Calculated properties

DFT-HSE06 gives valence-band holes in LiHoO2 [No. 14] a highest power factor over relaxation time (300 K) of 51 ×10¹⁰ W/(m K² s), a highest power factor over relaxation time (600 K) of 66 ×10¹⁰ W/(m K² s) and a highest power factor over relaxation time (900 K) of 67 ×10¹⁰ W/(m K² s).

r²SCAN + SOC predicts that valence-band holes in AgBiS2 [No. 166] (remark: The undoped crystal's own electrons and holes change the coefficient by 10 μV/K or more up to 10¹⁹ per cm³ at 600 K and up to 10²⁰ at 900 K, and the second set's often at heavier doping and lower temperature too. Those values hang on the gap, and on giving electrons and holes the same relaxation time. r2SCAN usually makes a gap too narrow. HSE06 gives these bands a gap of 0.67 eV) has a highest power factor over relaxation time (300 K) of 45 ×10¹⁰ W/(m K² s), a highest power factor over relaxation time (600 K) of 120 ×10¹⁰ W/(m K² s) and a highest power factor over relaxation time (900 K) of 190 ×10¹⁰ W/(m K² s).

r²SCAN + SOC gives valence-band holes in NH4La(SO4)2 [No. 11] (remark: The holes are so heavy that they may hop rather than move in bands, which the calculation assumes) a highest power factor over relaxation time (600 K) of 8.9 ×10¹⁰ W/(m K² s) and a highest power factor over relaxation time (900 K) of 9.5 ×10¹⁰ W/(m K² s).

HSE06 + SOC predicts that free carriers (electrons) in Hf2ZrPd4Sb4 [No. 121] has a highest power factor over relaxation time (with a coefficient of at least 100 microvolt per K, 300 K) of 16 ×10¹⁰ W/(m K² s).

r²SCAN + SOC gives valence-band holes in Ca2Sb2O2Se3 [No. 12] (remark: The undoped crystal's own electrons and holes change the coefficient by 10 μV/K or more up to 10¹⁸ per cm³ at 600 K and up to 10¹⁹ at 900 K, and the second set's often at heavier doping and lower temperature too. Those values hang on the gap, and on giving electrons and holes the same relaxation time. r2SCAN usually makes a gap too narrow. HSE06 gives these bands a gap of 0.63 eV) a highest power factor over relaxation time (with a coefficient of at least 100 microvolt per K, 300 K) of 3.6 ×10¹⁰ W/(m K² s), a highest power factor over relaxation time (with a coefficient of at least 100 microvolt per K, 600 K) of 14 ×10¹⁰ W/(m K² s) and a highest power factor over relaxation time (with a coefficient of at least 100 microvolt per K, 900 K) of 37 ×10¹⁰ W/(m K² s).

r²SCAN + SOC gives free carriers (electrons) in In4SiS4 [No. 9] (remark: The undoped crystal's own electrons and holes change the coefficient by 10 μV/K or more up to 10¹⁸ per cm³ at 900 K, and the second set's often at heavier doping and lower temperature too. Those values hang on the gap, and on giving electrons and holes the same relaxation time. r2SCAN usually makes a gap too narrow. HSE06 gives these bands a gap of 1.18 eV) a highest power factor over relaxation time (300 K) of 12 ×10¹⁰ W/(m K² s), a highest power factor over relaxation time (600 K) of 24 ×10¹⁰ W/(m K² s) and a highest power factor over relaxation time (900 K) of 29 ×10¹⁰ W/(m K² s).

HSE06 + SOC gives free carriers (electrons) in CaB2O4-I a highest power factor over relaxation time (300 K) of 3.1 ×10¹⁰ W/(m K² s), a highest power factor over relaxation time (600 K) of 9.0 ×10¹⁰ W/(m K² s) and a highest power factor over relaxation time (900 K) of 16 ×10¹⁰ W/(m K² s).

HSE06 + SOC predicts that valence-band holes in Lu2MgGe2 [No. 127] has a highest power factor over relaxation time (300 K) of 0.23 ×10¹⁰ W/(m K² s), a highest power factor over relaxation time (600 K) of 0.58 ×10¹⁰ W/(m K² s) and a highest power factor over relaxation time (900 K) of 0.91 ×10¹⁰ W/(m K² s).

HSE06 + SOC predicts that valence-band holes in Na2SiO3 [No. 36] has a highest power factor over relaxation time (300 K) of 21 ×10¹⁰ W/(m K² s), a highest power factor over relaxation time (600 K) of 27 ×10¹⁰ W/(m K² s) and a highest power factor over relaxation time (900 K) of 25 ×10¹⁰ W/(m K² s).

r²SCAN + SOC gives valence-band holes in Y2OS2 [No. 14] a highest power factor over relaxation time (300 K) of 7.2 ×10¹⁰ W/(m K² s), a highest power factor over relaxation time (600 K) of 18 ×10¹⁰ W/(m K² s) and a highest power factor over relaxation time (900 K) of 28 ×10¹⁰ W/(m K² s).

r²SCAN + SOC gives electrons in Zn2SnGeN4 [I-4] a highest power factor over relaxation time (300 K) of 1.4 ×10¹⁰ W/(m K² s), a highest power factor over relaxation time (600 K) of 3.9 ×10¹⁰ W/(m K² s) and a highest power factor over relaxation time (900 K) of 7.0 ×10¹⁰ W/(m K² s).

r²SCAN + SOC predicts that free carriers (electrons) in NbSe2Br2 [No. 2] (remark: The undoped crystal's own electrons and holes change the coefficient by 10 μV/K or more up to 10¹⁸ per cm³ at 900 K, and the second set's often at heavier doping and lower temperature too. Those values hang on the gap, and on giving electrons and holes the same relaxation time. r2SCAN usually makes a gap too narrow. HSE06 gives these bands a gap of 1.84 eV) has a highest power factor over relaxation time (300 K) of 12 ×10¹⁰ W/(m K² s), a highest power factor over relaxation time (600 K) of 24 ×10¹⁰ W/(m K² s) and a highest power factor over relaxation time (900 K) of 28 ×10¹⁰ W/(m K² s).

HSE06 + SOC predicts that holes in Sc2GeO5 [C2/c] has a highest power factor over relaxation time (300 K) of 10 ×10¹⁰ W/(m K² s) and a highest power factor over relaxation time (600 K) of 9.2 ×10¹⁰ W/(m K² s).

r²SCAN + SOC predicts that valence-band holes in VN [No. 109] (remark: The undoped crystal's own electrons and holes change the coefficient by 10 μV/K or more up to 10¹⁹ per cm³ at 300 K, up to 10²⁰ at 600 K and up to 10²⁰ at 900 K, and the second set's often at heavier doping and lower temperature too. Those values hang on the gap, and on giving electrons and holes the same relaxation time. r2SCAN usually makes a gap too narrow. HSE06 gives these bands a gap of 0.34 eV) has a highest power factor over relaxation time (with a coefficient of at least 100 microvolt per K, 600 K) of 19 ×10¹⁰ W/(m K² s).

r²SCAN + SOC predicts that valence-band holes in Ba2Cu3P4 [No. 72] (remark: The undoped crystal's own electrons and holes change the coefficient by 10 μV/K or more up to 10²¹ per cm³ at 300 K, up to 10²¹ at 600 K and up to 10²¹ at 900 K, and the second set's often at heavier doping and lower temperature too. Those values, of which some even have their sign reversed, hang on the overlap, and on giving electrons and holes the same relaxation time. r2SCAN can close a real gap. HSE06 gives these bands no gap) has a highest power factor over relaxation time (300 K) of 0.026 ×10¹⁰ W/(m K² s), a highest power factor over relaxation time (600 K) of 0.0027 ×10¹⁰ W/(m K² s) and a highest power factor over relaxation time (900 K) of 0.020 ×10¹⁰ W/(m K² s).

r²SCAN + SOC gives free carriers (electrons) in CsRb2PdF5 [No. 127] (remark: The electrons are so heavy that they may hop rather than move in bands, which the calculation assumes) a highest power factor over relaxation time (300 K) of 1.7 ×10¹⁰ W/(m K² s), a highest power factor over relaxation time (600 K) of 0.89 ×10¹⁰ W/(m K² s) and a highest power factor over relaxation time (900 K) of 0.60 ×10¹⁰ W/(m K² s).